First-principles data

Sm3NiAlS7 (space group P6_3, hexagonal); r2SCAN; root-mean-square displacement of sulfur along the c axis at 298 K: 0.089 angstrom; root-mean-square displacement of sulfur perpendicular to the c axis at 298 K: 0.090 angstrom